Computed values

| Formula | Space group | Case | Functional | Remark | Result |
|---|---|---|---|---|---|
| tetragonal FeIr5Al4 | P4/mmm, #123 | - | r2SCAN meta-GGA | - | closest Ir–Al contact distance 2.56 Å; closest Fe–Ir contact distance 2.62 Å |
| NbP | P-6m2 | (0001) surface, ending in Nb over P | r2SCAN meta-GGA | - | workfunction 4.44 eV |
| YbFe4Ge2 | P42/mnm | - | r2SCAN meta-GGA | - | volume-normalized absorption cross section of a small nanosphere in water (400–700 nm) 19 μm²/μm³; volume-normalized absorption cross section of a small nanosphere in water (700–1350 nm) 5.9 μm²/μm³ |
| monoclinic Lu5Re2O12 | C2/m, #12 | - | r2SCAN meta-GGA | - | bulk modulus B 188 GPa |
| orthorhombic PbCd3Se2TeS | Fmm2, #42 | - | DFT (PBEsol) | - | average electron effective mass 0.25 mₑ |
| B1 scandium antimonide | - | - | HSE06 + spin-orbit coupling | - | intrinsic S at 300 K -6 μV K⁻¹; intrinsic S at 600 K -11 μV K⁻¹; intrinsic S at 900 K -15 μV K⁻¹ |
| hexagonal YTiB4 | P6/mmm, #191 | - | r2SCAN meta-GGA | - | bulk modulus B 206 GPa |
| amorphous Ge29Sb12Se37S22 | - | - | r2SCAN meta-GGA | a learned potential made the glass | static relative permittivity ε_r 15.837 |
| Y4Mg3Ni | P4/mmm | - | r2SCAN meta-GGA | - | DOS(E_F) 0.78 per eV per atom |
| rutile magnesium fluoride | P42/mnm, #136 | point defect Mg_i, defect formation energy minimized over growth conditions | r2SCAN with HSE06 band edges | further charges may be stable | E_f(q = +2, E_F = E_VBM) -10.76 eV; E_f(q = +1, E_F = E_VBM) -2.37 eV; E_f(q = 0, E_F = E_VBM) 5.61 eV |
| Cu2HgSiTe3S | Cm | Te on S's site, in the growth that favours it most | r2SCAN+rVV10 with HSE06 band edges | Its formation energy is below zero at every Fermi level, so either the crystal takes up this defect in bulk, or a competing phase that would limit it isn't listed | E_form (E_F at midgap) -0.17 eV |
| trigonal BaGa2H2 | P-3m1, #164 | - | r2SCAN meta-GGA | - | vibrational free energy at 50 K 88 meV/atom; vibrational free energy at 100 K 85 meV/atom; vibrational free energy at 200 K 70 meV/atom; vibrational free energy at 298 K 47 meV/atom; vibrational free energy at 600 K -54 meV/atom; vibrational free energy at 1000 K -238 meV/atom |
| tetragonal SrEuCl4 | P4/mmm, #123 | - | r2SCAN+rVV10 | - | absolute value of the nuclear quadrupole coupling constant of europium 4.08 MHz; highest Eu NQR frequency 1.23 MHz; electric field gradient (EFG) V_zz at chlorine nuclei -0.27 ×10²¹ V/m²; asymmetry parameter η of the Cl EFG tensor 0.92; absolute value of the nuclear quadrupole coupling constant of chlorine 0.525 MHz; highest Cl NQR frequency 0.297 MHz |
| K2PdSe2 | Immm | - | r2SCAN+rVV10 and r2SCAN | - | Fröhlich coupling constant α for electrons 1.49; conduction-band polaron binding energy 31 meV; electron polaron effective mass 0.76 mₑ; average ħω_LO 20 meV |
| La2Pt3Al4Sn | P-4m2 | - | r2SCAN meta-GGA | - | plasma frequency ω_p 3.96 eV; root-mean-square Fermi velocity 4.73 ×10⁵ m/s; λ × ρ_0 16.2 ×10⁻¹⁶ Ω m²; minimum plasma frequency 2.09 eV; ω_p,max 4.62 eV; ρλ along the most favorable axis 12.2 ×10⁻¹⁶ Ω m² |
| monoclinic Ca2Sb2O2Se3 | C2/m, #12 | - | r2SCAN + spin-orbit coupling | The undoped crystal's own electrons and holes change the coefficient by 10 μV/K or more up to 10¹⁸ per cm³ at 600 K and up to 10¹⁹ at 900 K, and the second set's often at heavier doping and lower temperature too. Those values hang on the gap, and on giving electrons and holes the same relaxation time. r2SCAN usually makes a gap too narrow. HSE06 gives these bands a gap of 0.63 eV | intrinsic conductivity per unit relaxation time (σ/τ) at T = 300 K 0.00071 ×10¹⁸ per Ω m s; intrinsic conductivity per unit relaxation time (σ/τ) at T = 600 K 0.11 ×10¹⁸ per Ω m s; intrinsic conductivity per unit relaxation time (σ/τ) at T = 900 K 0.75 ×10¹⁸ per Ω m s |